DFT results

Crystal  Space group  Functional  Result
AlGa4Y3N8  C222  PBEsol  cell volume 365.0 Å³; number of atoms in the cell 32
Fe19GaN5  P4/m  r2SCAN  unit-cell volume (25 atoms) 273.5 Å³
Li4H16AsP3C4O12  P1  r²SCAN+D3(BJ)  unit cell volume (40 atoms) 393.3 Å³
Fe3Mg4Eu4H22  P-43m  r2SCAN  volume of the conventional unit cell 309.9 Å³; number of atoms in the cell 33